Computed values

At the MACE-MPA-0+D3(BJ) (machine-learned potential) level, a 2D sheet of WMoS3Se (space group #8) (3 layers thick) shows a cleaving energy of 0.51 J m-2.

According to Boltzmann equation in r²SCAN, Ge4WO11 (space group #2) (temperature: 300) has an average κL at 300 K (BTE, r2SCAN) of 13.88 W m⁻¹ K⁻¹, a lowest directional κL at 300 K (r2SCAN) of 9.60 W m⁻¹ K⁻¹, a highest-to-lowest directional ratio of lattice thermal conductivity κl at 300 K obtained by solving the BTE with r2SCAN force constants of 1.80, a mean relative phonon linewidth at 300 K (BTE, r2SCAN) of 1.03 % and a fraction of the phonon thermal conductivity carried by interband tunneling at 300 K (r2SCAN BTE) of 4.09 %.

At the HSE06 hybrid DFT level, Sc2GeO5 (space group #36) (at the lattice parameters of Sc2SiO5) shows a mean nearest-neighbour distance of 1.874 Å and an average of the 4 shortest interatomic distances from the Ge site of 1.738 Å.

According to rVV10, ordered MgBr0.5I1.5 (space group #6) (uniaxial strain ε = +3% along [010]) has a lowest q = 0 optical phonon frequency ν_opt (minus sign if imaginary) of 58.25 cm-1.